DFT results

Calculations on a film of Ti3Au on Cd2SeTe(110) with r²SCAN with HSE06 band edges (remark: this method failed its lab check) yield an n-type Schottky barrier of -0.44 eV and a p-type Schottky barrier of 1.54 eV.

With r²SCAN, we obtain for the (11-20) face of AlIn3Sb4 [P3m1, trigonal] (4.5 Å thick layer) a surface ionization potential (IP) of 5.32 eV.

Calculations on the (0 1 0) face of Ca2PF [Pmmn, orthorhombic] (4.2 Å thick layer) with r²SCAN yield a surface ionization potential (IP) of 2.49 eV.

With r²SCAN, we obtain for Be2TeO5 [C2/c, monoclinic] a ρ_calc of 4.80 g cm⁻³, an E_hull (compound itself excluded from the hull) of 137 meV per atom and a cohesive energy of 4.87 eV per atom.

With optB86b-vdW, we obtain for Ni4PtCoMn4 [P4/m, tetragonal] ((001) plane strained biaxially by +2%) (remark: not the ground state) a density of states within about 0.2 eV of the Fermi energy of 1.016 states/eV per atom, a spin polarization near the Fermi level of 22.61 % and a largest single-site spin moment (m_max) of 3.072 μ_B.

Calculations on Na2DyYS4 [P2/m] with r²SCAN shifted to the HSE06 gap (remark: 4f levels left out) yield a direct absorption edge (α = 1 μm⁻¹) of 4.03 eV, a computed absorption onset relative to the band gap of 0.80 eV, a direct absorption edge (α = 10 μm⁻¹) of 4.08 eV, a direct contribution to the absorption coefficient at 589 nm of 0.00 per μm and an ideal solar conversion efficiency of a 0.5 micron thick PV cell without phonon-assisted absorption of 0.0 %.

Calculations on Cs2Te5 [Cmcm, orthorhombic] with r²SCAN+SOC (remark: The undoped crystal's own electrons and holes change the coefficient by 10 μV/K or more up to 10¹⁸ per cm³ at 600 K and up to 10¹⁹ at 900 K, and the second set's often at heavier doping and lower temperature too. Those values, of which some even have their sign reversed, hang on the gap, and on giving electrons and holes the same relaxation time. r2SCAN usually makes a gap too narrow. HSE06 gives these bands a gap of 0.83 eV) yield a thermoelectric power of the undoped crystal parallel to the c axis at 300 K of 108 uV/K, a thermoelectric power of the undoped crystal parallel to the c axis at 600 K of 73 uV/K and a thermoelectric power of the undoped crystal parallel to the c axis at 900 K of 50 uV/K.

With r²SCAN+U+rVV10, we obtain for NiTlAsBr6 [P312, trigonal] an EFG tensor eigenvalue V_zz for As of 0.115 ×10²¹ V/m², an arsenic electric field gradient (EFG) asymmetry parameter of 0.00, an As quadrupolar coupling constant C_Q (absolute value) of 0.865 MHz, a highest pure quadrupole resonance frequency of arsenic of 0.433 MHz, an EFG tensor eigenvalue V_zz for Br of -26.5 ×10²¹ V/m² and a bromine electric field gradient (EFG) asymmetry parameter of 0.72.

Calculations on GaNi7P2 [I4/mmm, tetragonal] with r²SCAN yield an E_f of -0.46 eV per atom.

Calculations on CrPtYO6 [P-31c, trigonal] with r²SCAN yield an E_f of -1.99 eV per atom.

Calculations on Ga9Pd3La2 [C2/c, monoclinic] with r²SCAN yield a volume of 18.1 Å³ per atom.

With r²SCAN+rVV10, we obtain for HfCe2K3S6 [C2/m, monoclinic] an E_f of -1.96 eV per atom.